La3Ni2Zn2 (space group C2/m, monoclinic)
functional: r²SCAN
g(EF): 0.94 per eV per atom

LiRh2Ge (space group Fm-3m), on the lattice of LiCu2Ge
functional: r²SCAN
average DOS within approximately ±0.2 eV of the Fermi level: 0.243 states/eV per atom
mean Fermi speed: 8.879 10⁵ m/s
ħω_p (directional average): 6.368 eV
direction-averaged ρλ: 10.97 10⁻¹⁶ Ω m²

NdRh2P (space group Cmcm, orthorhombic)
functional: r²SCAN
shear elastic modulus: 65 GPa
elastic modulus (E): 172 GPa

Ti4NiZn (space group P4/mmm, tetragonal)
functional: r²SCAN
phonon energy at which the cumulative resistivity at 77 K reaches 50% of its total: 13 meV

Zr2Pd2InBi (space group I-42d, tetragonal)
functional: r2SCAN shifted to the HSE06 gap with spin–orbit coupling
calculated onset energy in excess of the band gap Eg: 0.31 eV
direct absorption onset at α = 10 μm⁻¹: 1.33 eV
direct absorption coefficient at 589 nm: 53 per μm
theoretical maximum power conversion efficiency of a 0.5 μm thick solar cell from direct absorption: 14.0 %

AgTi2(PO4)3 (space group R-3c)
functional: r²SCAN
Pugh's ductility index (B/G): 2.42
compressional wave velocity: 7.87 km/s
vt: 4.06 km/s
average acoustic velocity: 4.55 km/s
Debye temperature TD: 577 K
amorphous limit of the lattice thermal conductivity: 1.6 W/m·K

Co(HSeO3)2·2H2O (space group P21/c, monoclinic)
functional: r2SCAN+U+rVV10
remark: without LO-TO splitting
highest-frequency Γ mode without LO–TO splitting: 3531 cm⁻¹

MgSc4Zr (space group P4/mmm, tetragonal), (110)-oriented surface, 11.3 Å film
functional: GGA-PBEsol
average DOS within approximately ±0.2 eV of the Fermi level: 1.729 states/eV per atom